Calculated properties

KLiS (F-43m) by DFT (LDA) (remark: doubtful: the cell and its end members may not have kept one structure) => formation energy referenced to the Fm-3m phases of Li2S and K2S 243.0 meV per atom